First-principles data

When Be2 Ge2 P3 Sb1 in C2 is calculated with MACE-MPA-0 (machine-learned potential), the cell volume is 311.2 Å³ and the number of formula units Z is 2.
When Al7 Cu1 in P4/mmm is calculated with PET-OMat-S (machine-learned potential), the unit cell volume is 125.7 Å³ and the number of atoms in the cell is 8.